DFT results

r²SCAN gives the 99Ru Mössbauer effect in RuCo2Sc6 (Immm) an average Mössbauer isomer shift (IS) referenced to ruthenium metal of 0.07 mm/s.